Computed values

At the MACE-MPA-0 (machine-learned potential) level, Na2Hf2O5 (space group P4/mmm) shows a cell volume V of 130.4 Å³ and a number of atoms in the cell of 9.
According to DFT-PBEsol, HfVSn (space group I4/mmm) has a cell volume V of 224.5 Å³, a number of formula units Z of 4 and a volume per atom of 18.71 Å³.
At the DFT (r2SCAN) level, RbAg3Mg4Sb4 (space group I4mm) shows a cell volume V of 740.9 Å³, a number of formula units Z of 2 and a volume per atom of 30.87 Å³.
According to DFT (r2SCAN), ordered Pt2Ge0.5Si0.5 (space group C2/m) has a cell volume V of 192.7 Å³ and a number of atoms in the cell of 12.
At the DFT-PBEsol level, ScPt5As (space group P4/mmm) shows a cell volume V (Z = 1) of 111.5 Å³ and a volume per atom of 15.93 Å³.
At the MACE-MPA-0 (machine-learned potential) level, BaSrLaRuO6 (space group R3) (remark: not the ground state) shows a cell volume V (hexagonal axes, 30 atoms) of 470.2 Å³.
At the DFT-PBEsol level, LuGa3 (space group I4/mmm) shows a cell volume V of 584.1 Å³ and a number of formula units Z of 8.
At the DFT (r2SCAN) level, CoBe (space group Pm-3m) shows a cell volume V (Z = 1) of 17.04 Å³.
At the DFT (r2SCAN) level, Ce2Rh3Si (space group R-3m) shows a cell volume V (hexagonal axes, 18 atoms) of 314.8 Å³.
At the MACE-MPA-0+D3(BJ) (machine-learned potential) level, NaCoO2 (space group P4/nmm) (remark: not the ground state) shows a cell volume V of 98.07 Å³, a number of atoms in the cell of 8 and a volume per atom of 12.26 Å³.
At the rev-vdW-DF2 level, Co2ZnGa4Ge (space group P-1) shows a cell volume V of 248.0 Å³ and a number of formula units Z of 2.
According to PET-MAD-S 1.6 (machine-learned potential), Pb3MoO6 (space group C2/m) has a cell volume V (20 atoms) of 310.2 Å³.
According to DFT (r2SCAN), Gd4Pt2N (space group Fd-3m) has a cell volume V of 2368 Å³ and a number of atoms in the cell of 112.
According to DFT (r2SCAN), ThPt2Si2 (space group P4/nmm) has a cell volume V (10 atoms) of 179.3 Å³.
According to DFT (r2SCAN), Mn8Ir2Pt7Ga2 (space group I4mm) has a cell volume V of 571.1 Å³ and a number of formula units Z of 2.
According to Tersoff (force field), ordered Ge0.125Si0.875 (space group Amm2) has a cell volume V of 325.4 Å³ and a number of atoms in the cell of 16.